In₂Te₂Se (Cc) was studied in AMSET without the carriers' screening of phonons (r2SCAN's bands fitted to HSE06's, with spin-orbit coupling), where its fraction of electron scattering due to polar phonons in the pure crystal at 600 K equals 96 %, its n-type power factor anisotropy at 600 K (AMSET, best-axis peak over worst-axis value at the same doping) equals 2.9, its AMSET power factor at 600 K and optimal electron doping along the most favourable axis equals 19.3 μW/(cm K²), its AMSET n-type conductivity at 600 K for n = 10¹⁹ cm⁻³ equals 136 S/cm and its electron mobility at n = 10¹⁹ cm⁻³ and 600 K (AMSET) equals 85 cm2/V·s.